## WS₂ (0001)/AgScO₂ (0001)
r2SCAN+rVV10 results
work of separation: 0.971 J/m²
shortest distance across: 2.34 Å
interface dipole: 0.329 eV

## NiLa₂BaO₅ [#71]
r2SCAN+U results
field gradient Vzz (Ba): 10.3 ×10²¹ V/m²
field gradient's asymmetry (Ba): 0.62
quadrupole coupling size (Ba): 58.9 MHz
highest NQR line (Ba): 31.3 MHz
field gradient Vzz (La): -12.3 ×10²¹ V/m²
field gradient's asymmetry (La): 0.39